Computed values

r²SCAN+U run on NaFe3Pd2O9 (R-3c) finished: magnetisation with spins free to turn = 0.00 T, net moment per magnetic atom with spins free to turn = 0.00 μB
r2SCAN run on Ba3Pd3Zn8 (Immm) finished: plasma frequency = 3.62 eV, rms Fermi velocity = 4.87 ×10⁵ m/s, resistivity times mean free path = 20.2 ×10⁻¹⁶ Ω m², lowest plasma frequency = 2.85 eV, highest plasma frequency = 4.42 eV, resistivity times mean free path along best axis = 14.8 ×10⁻¹⁶ Ω m²
HSE06 run on Ra(OH)2·H2O (Pmc21) finished: computed least direct gap = 5.76 eV, computed band gap with spin-orbit coupling = 5.33 eV, computed least direct gap with spin-orbit coupling = 5.59 eV
r2SCAN run on SrPtRuO6 (P312) finished: resistivity times mean free path along worst axis = 115 ×10⁻¹⁶ Ω m², spin polarisation of current = 100 %